r²SCAN predicts that YbOs2Si [Cmcm] has a net moment of 0.00 μB per formula unit. GGA-PBE predicts that FeMoSi2 [P21] (remark: other calculations of this phase find no net moment) has a net moment of 0.67 μB per formula unit. r²SCAN predicts that Y3Bi2Cu4O6 [P-3m1] has a net moment of 0.00 μB per formula unit. r²SCAN predicts that SrRhCl6 [R-3m] (remark: another spin order may be lower) has a net moment of 1.00 μB per formula unit. r2SCAN+rVV10 gives cadmium tin nitride (CdSnN2) [R-3m] a net moment of 0.00 μB per formula unit. r²SCAN predicts that Ba3SrTa2O9 [P63/mmc] has a net moment of 0.00 μB per formula unit. r²SCAN predicts that half-Heusler PdMnSb [F-43m] has a net moment of 4.23 μB per formula unit. HSE predicts that NaZn2GaTe4 [I-42m] has a net moment of 0.00 μB per formula unit. r²SCAN predicts that Sr5Rh6Ga6 [Im-3m] has a net moment of 0.00 μB per formula unit. HSEsol gives Cs3P2 [C2/c] a net moment of 1.0 μB per formula unit. r²SCAN predicts that Zr6Si [P21/m] has a net moment of 0.00 μB per formula unit. r2SCAN+U predicts that La2MgMnO6 [R-3] has a net moment of 0.00 μB per formula unit. r²SCAN predicts that Zn2GeS4 [I-4] has a net moment of 0.00 μB per formula unit. r2SCAN+rVV10 gives Fr3MnH5 [I4/mcm] a net moment of 0.00 μB per formula unit. r²SCAN predicts that Rb6Mo2O9 [Fm-3m] has a net moment of 0.00 μB per formula unit. r²SCAN gives Be3Ga2Hf3O12 [Ia-3d] a net moment of 0.00 μB per formula unit. r²SCAN gives Al2CS [C222] a net moment of 0.00 μB per formula unit. r2SCAN+rVV10 predicts that gallium antimonate (GaSbO4) [Pnc2] has a net moment of 0.00 μB per formula unit. r²SCAN predicts that Cu6AlSi [P-6m2] has a net moment of 0.00 μB per formula unit. r²SCAN predicts that Ba3MoB2O9 [Cm] has a net moment of 0.00 μB per formula unit. r2SCAN+D4 gives Hf4N3F2 [P-3m1] a net moment of 0.00 μB per formula unit. r²SCAN gives YHfN2 [R-3m] a net moment of 0.00 μB per formula unit. HISS predicts that CoRu3GeSi3 [R3] (remark: another spin order may be lower) has a net moment of 1.00 μB per formula unit. r²SCAN gives Nb4FeSi [P4/mcc] a net moment of 0.00 μB per formula unit.